Computed values

compound, space group, case, method, remark, result
monoclinic IGZO, #10, "vacancy–H defect pair (v(Zn)–H(i)), ordered alloy structure", DFT-HSE06, the host may rearrange around v_Zn–H_i(+1), metastable (1+/0) CTL above the VBM 0.96 eV; metastable donor ionization energy (1+/0) 2.03 eV
rutile SnO2, P42/mnm, vacancy of O next to a vacancy of O, DFT-r2SCAN, -, metastable (3+/2+) CTL above the VBM -0.31 eV
4H-silicon carbide, #186, P–O defect pair (P(Si)–O(i)), DFT-HSE06, -, metastable (1+/0) CTL above the VBM 2.93 eV; metastable donor ionization energy (1+/0) 0.21 eV; metastable acceptor ionization energy (0/1-) 1.61 eV; metastable (0/1-) CTL below the CBM 1.53 eV
cadmium telluride, -, F–vacancy defect pair (F(Te)–v(Cd)), DFT-HSE06, -, metastable (1+/0) CTL above the VBM 0.48 eV; metastable donor ionization energy (1+/0) 1.03 eV; metastable acceptor ionization energy (0/1-) 0.19 eV; metastable (0/1-) CTL below the CBM 1.32 eV
α-Al2O3, R-3c, Ga on Al's site next to a vacancy of O, PBE0, -, metastable (2+/1+) CTL above the VBM 3.64 eV; metastable (1+/0) CTL above the VBM 3.58 eV
β-Ga2O3, C2/m, Be on Ga's site next to C on O's site, DFT-r2SCAN, Be_Ga–C_O(+5) has rearranged away from the named sites; Be_Ga–C_O(+5) may not be converged, metastable (5+/4+) CTL above the VBM 1.98 eV
ordered Hf0.5Zr0.5O2, #7, "Sr–Ti defect pair (Sr(Hf)–Ti(Hf)), ordered alloy structure", DFT-HSE06, the host may rearrange around Sr_Hf–Ti_Hf(0), metastable acceptor ionization energy (0/1-) 1.70 eV; metastable (0/1-) CTL below the CBM 3.88 eV
romarchite (tin monoxide), -, In–K defect pair (In(Sn)–K(Sn)), DFT-HSE06, -, metastable acceptor ionization energy (0/1-) 0.19 eV; metastable (0/1-) CTL below the CBM 0.42 eV; metastable (1-/2-) CTL above the VBM 0.08 eV; metastable (1-/2-) CTL below the CBM 0.53 eV